Computed values

DFT (PBE) gives Au2ZnSnO4 (P-3m1) a volume of the conventional unit cell (Z = 1) of 118.2 Å³ and a volume per atom of 14.78 Å³.
r2SCAN meta-GGA gives Er2Mg2Ru (I4/mmm) a unit cell volume of 230.6 Å³ and a number of atoms in the cell of 10.
HISS gives pyrite TiO2 a volume of the unit cell (Z = 4) of 111.9 Å³ and a volume per atom of 9.329 Å³.
PET-OMat-S+D3(BJ) (machine-learned potential) predicts that LaLuO3 (P21/m) has a unit cell volume of 142.3 Å³ and a number of formula units Z of 2.
GFN1-xTB (tight binding) predicts that B4As3Sb (Cm) has a cell volume (16 atoms) of 221.2 Å³.
DFT (PBE) gives CrVO4-type FePO4 a conventional cell volume of 271.2 Å³ and a number of atoms in the cell of 24.
optB88-vdW gives ReSTe (R3m) a unit cell volume (hexagonal axes, Z = 3) of 191.4 Å³ and a volume per atom of 21.27 Å³.
r2SCAN meta-GGA predicts that Ti4Cu11Zn (Pm-3m) has a unit cell volume (Z = 1) of 203.4 Å³ and a volume per atom of 12.71 Å³.
DFT (PBEsol) gives B20 CoSi (P213) a unit cell volume (Z = 4) of 84.32 Å³ and a volume per atom of 10.54 Å³.
r2SCAN meta-GGA gives Sr2HfTiO6 (I4/m) a unit-cell volume (20 atoms) of 255.7 Å³.
SevenNet-l3i5 (machine-learned potential) predicts that SnSiO4 (F-43m) has a unit cell volume of 546.3 Å³ and a number of formula units Z of 4.
MACE-MPA-0 (machine-learned potential) predicts that Ba4S3O (Pm-3m) has a conventional cell volume (8 atoms) of 249.2 Å³.
DFT (PBEsol) gives LiKSO4 (I-4) a volume of the conventional unit cell of 221.1 Å³, a number of formula units Z of 2 and a volume per atom of 15.80 Å³.
r2SCAN+U gives CoUO3 (Pnma) a volume of the unit cell of 238.4 Å³, a number of formula units Z of 4 and a volume per atom of 11.92 Å³.
r2SCAN meta-GGA predicts that HfFeSi (Pnma) has a cell volume of 178.4 Å³ and a number of atoms in the cell of 12.
r2SCAN meta-GGA gives Mg2B24C (P-4n2) a unit cell volume (Z = 2) of 406.6 Å³.
HSE06+D3 gives Lu2MgSe4 (R-3m) a unit cell volume (hexagonal axes) of 500.0 Å³, a number of atoms in the cell of 21 and a volume per atom of 23.81 Å³.
r2SCAN meta-GGA predicts that VO2F (Cc) has a unit cell volume (16 atoms) of 195.0 Å³ and a volume per atom of 12.19 Å³.
DFT (PBEsol) predicts that BaSrZrHfO6 (F-43m) has a volume of the unit cell of 570.8 Å³ and a number of formula units Z of 4.
MACE-MPA-0 (machine-learned potential) gives Ni12AlSi3 (P4/mmm) a volume of the unit cell of 174.4 Å³, a number of formula units Z of 1 and a volume per atom of 10.90 Å³.
r2SCAN meta-GGA gives AuAlSi2As4 (I-4) a volume of the unit cell (16 atoms) of 354.1 Å³.
DFT (PBEsol) predicts that MoW3Co2Ni8Cu2 (I4/mmm) has a volume of the conventional unit cell of 374.3 Å³ and a number of formula units Z of 2.
r2SCAN0 gives SrCa26O27 (Fm-3m) a unit cell volume of 2974 Å³ and a number of formula units Z of 4.
r2SCAN meta-GGA gives LiCaLaWO6 (P21) a conventional cell volume of 276.6 Å³ and a number of atoms in the cell of 20.